Within MACE-MPA-0 (machine-learned potential), orthorhombic Cd2Hg3S4Se (space group Imm2) is found to have an isotropic shear modulus μ (Hill approximation) of 14.16 GPa, a polycrystalline Young's modulus (Hill) of 38.60 GPa, a Poisson's ratio (Voigt–Reuss–Hill average) of 0.362, a longitudinal sound velocity vl (polycrystalline) of 3.246 km/s, a transverse sound velocity vt of the polycrystalline aggregate of 1.508 km/s and a Debye temperature from elastic constants of 167.4 K.
tetragonal CsRbAg2S2 (space group P4mm) was studied in vdW-DF2, where its isotropic shear modulus μ (Hill approximation) equals 8.11 GPa, its polycrystalline Young's modulus (Hill) equals 21.80 GPa, its elastic tensor component C11 equals 34.29 GPa, its elastic tensor component C12 equals 18.06 GPa and its elastic tensor component C13 equals 18.53 GPa.